Calculated properties

At the DFT (r2SCAN) level, orthorhombic ordered Zr$_{0.5}$Ti$_{1.5}$Sb (Pmc2$_1$) shows a mean Bader charge (Zr) of 0.81 e, a mean Bader charge (Ti) of 0.79 e and a mean Bader charge (Sb) of -1.59 e. At the r²SCAN+U shifted to the HSE06 gap level, monoclinic Co$_5$CuLi$_4$O$_{12}$ (C2/m) shows a refractive index at 589 nm (at 7° from c) of 2.14, a refractive index at 589 nm (nearly perpendicular to the bc plane) of 2.57 and a refractive index at 589 nm (along b) of 3.09. At the DFT (r2SCAN) level, orthorhombic Pd$_6$GeBi$_2$ (Immm) shows a states at the Fermi level per eV per atom of its element (Pd 4d) of 0.19, a states at the Fermi level per eV per atom of its element (Ge 4s) of 0.038, a states at the Fermi level per eV per atom of its element (Ge 4p) of 0.32, a states at the Fermi level per eV per atom of its element (Bi 6s) of 0.052 and a states at the Fermi level per eV per atom of its element (Bi 6p) of 0.52. At the DFT (r2SCAN) level, ScTiGe (I4/mmm) (no spin) shows a density of 4.94 g/cm³, a cohesive energy of 4.94 eV/atom and a states at Fermi level of 1.185 per eV per atom. At the DFT (r2SCAN) level, tetragonal SnPd$_4$Ca$_2$Sb$_3$ (P-4m2) shows a colour CIELAB (L*) of 76, a colour CIELAB (a*) of 4, a colour CIELAB (b*) of 29 and a colour CIELAB (C*) of 29. According to r²SCAN+rVV10, harmonic, rhombohedral ordered OsTe$_{0.75}$Se$_{1.25}$ (R3) (element: Te) has a root-mean-square displacement of Te along one axis at 298 K by r2SCAN with dispersion forces of 0.053 Å. According to DFT (r2SCAN), cubic FeSr$_2$H$_6$ (Fm-3m) (absolute temperature 300 K) has a lattice thermal conductivity of 17 W/(m K), an isotopically pure lattice thermal conductivity of 17 W/(m K), a lattice thermal conductivity in 100 nm grains of 9.2 W/(m K), a lattice thermal diffusivity of 9.8 mm²/s, an isochoric heat capacity of 1.71 MJ/(m³ K) and a heat capacity weighted anharmonic linewidth percent of frequency of 1.7. According to HSE12s, trigonal MnTiTe$_4$ (P-3m1) has a largest spin moment on one atom of 4.103 μB. At the r²SCAN+rVV10 level, a (001) slab of monoclinic Au$_2$HgGeTe$_3$S (Cm) shows a surface energy of 0.20 J/m². According to DFT (PBEsol), ZnTi (P4/nmm) has a resistivity times mean free path, ρλ (in the basal plane) of 8.553 10⁻¹⁶ Ω m² and a resistivity times mean free path, ρλ (along c) of 19.97 10⁻¹⁶ Ω m². According to DFT (r2SCAN), a (010) slab of orthorhombic Zn$_2$NiPd$_3$ (Cmmm) (6.3 Å thick film) (remark: doubtful) has a work function of 4.64 eV. According to HSE06+SOC, rhombohedral indium monosulfide (R-3m) has a undoped conductivity over relaxation time (a, 900 K) of 0.00016 ×10¹⁸ per Ω m s and a undoped conductivity over relaxation time (c, 900 K) of 0.00031 ×10¹⁸ per Ω m s. At the DFT (r2SCAN) level, tetragonal Ga$_2$Pt$_9$Ti (P4/mmm) shows a plasma frequency of 3.61 eV, a rms Fermi velocity of 3.58 ×10⁵ m/s, a resistivity times mean free path of 14.7 ×10⁻¹⁶ Ω m², a lowest plasma frequency of 3.60 eV, a highest plasma frequency of 3.62 eV and a resistivity times mean free path along best axis of 14.5 ×10⁻¹⁶ Ω m². At the PBEsol+DMFT level, orthorhombic ordered Ta$_{0.5}$Nb$_{0.5}$P (Pmm2) ((010) in-plane biaxial strain of -1.5%) shows a largest lasting moment of a d shell in the paramagnet of 0.024 μB, a largest instantaneous moment of a d shell of 1.714 μB and a mass enhancement of the quasiparticles of 1.036. At the DFT (r2SCAN) level, rhombohedral Ag$_8$SF$_6$ (R-3) shows a lattice constant a of 9.132 Å, a lattice constant c of 9.907 Å, a density of 7.026 g/cm³ and a mean distance to the nearest neighbour of 2.210 Å. At the DFT (r2SCAN) level, orthorhombic Ag$_2$CaGeS$_4$ (I222) shows a largest longitudinal e of 0.64 C/m², a largest longitudinal d of 30.4 pC/N, a largest shear d of 64.4 pC/N, a size of hydrostatic d of 0.0 pC/N, a largest longitudinal g of 190 mV m/N and a largest thickness coupling k2 of 4.8 %. At the r²SCAN+rVV10 level, glassy Hf$_{0.46}$Al$_{0.38}$Si$_{0.16}$O$_{1.81}$ (remark: a learned potential made the glass) shows a harmonic heat capacity (500 K) of 0.475 J/(g K) and a harmonic heat capacity (600 K) of 0.497 J/(g K). At the DFT (r2SCAN) level, tetragonal Ir$_2$CoTa (P4/mmm) shows a net magnetic moment of 0.00 μB per atom. At the DFT (r2SCAN) level, K4B10O15(OH)4 (C2/c) shows a bulk modulus of 36 GPa. According to r²SCAN+rVV10 with HSE06 band edges, the trigonal SiO$_2$ (10-10)/TaON (100) interface has a valence offset (film less substrate) of -2.04 eV and a conduction offset (film less substrate) of 2.75 eV. According to DFT (r2SCAN), tetragonal Sn$_4$Pd$_4$Ba (I4/m) has an elastic constant (C16) of 8.5 GPa. At the vdW-DF2 level, orthorhombic In$_4$IrCuSr$_2$ (Amm2) shows a volume of 27.2 Å³ per atom. According to r²SCAN+rVV10, Pm-3m SrHg(110) on Pnma Sb2S3(100) has a shortest distance across of 2.77 Å and an interface dipole of -1.58 eV. According to r²SCAN+U, monoclinic UGa$_2$Br$_6$ (P2$_1$/c) has a theoretical least direct gap of 1.55 eV and a theoretical band gap with spin-orbit coupling of 1.46 eV.